Simulation summary

According to DFT (PBEsol), orthorhombic CoMnSi (+1% isotropic strain within the (001) plane) has a longest center-to-vertex distance in the Si coordination polyhedron of 2.530 Å and a strain along the (001) plane normal of -0.757 %.